r2SCAN run on Co5(PO4)3 in P1 finished: conventional cell volume = 272.4 Å³, number of formula units Z = 1
r2SCAN run on MoNi2Pd in Pmmm finished: unit-cell volume (4 atoms) = 51.12 Å³, volume per atom = 12.78 Å³
SevenNet-l3i5 (machine-learned potential) run on Sc6Ni2Ru3 in Immm, No. 71 finished: unit cell volume = 392.3 Å³, number of atoms in the cell = 22
r2SCANh run on La2CuRhO6 in P21/c finished: conventional cell volume = 241.6 Å³, number of atoms in the cell = 20
r2SCAN run on KNi3CrO8 in Cm, No. 8 finished: unit cell volume (Z = 2) = 260.3 Å³, volume per atom = 10.01 Å³
r2SCAN+rVV10 run on Cs3P7 in Cm, No. 8 finished: volume of the conventional unit cell = 681.6 Å³, number of formula units Z = 2
LDA run on TiRuO3 in R3c, No. 161 finished: unit-cell volume (hexagonal axes) = 293.0 Å³, number of atoms in the cell = 30
PBEsol run on LiAgB2 in R3m, No. 160 finished: unit cell volume (hexagonal axes, Z = 3) = 132.4 Å³, volume per atom = 11.03 Å³
LDA run on AlSb (aluminum antimonide) finished: unit-cell volume (8 atoms) = 227.0 Å³
optB88-vdW run on HfMoB2 in Amm2, No. 38 finished: cell volume V = 91.96 Å³, number of formula units Z = 2
PBE+U run on Na2VSi3O9 in R3 finished: unit cell volume (hexagonal axes, Z = 6) = 1211 Å³, volume per atom = 13.46 Å³
r2SCAN+D3(BJ) run on B2Br3I3 in Pm, No. 6 finished: unit cell volume (8 atoms) = 284.1 Å³